Simulation summary

* UCu2Si2 (No. 139): r2SCAN unit cell volume 158.5 Å³, number of atoms in the cell 10
* stannite Cu2HgGeS4: r2SCAN unit cell volume (16 atoms) 318.3 Å³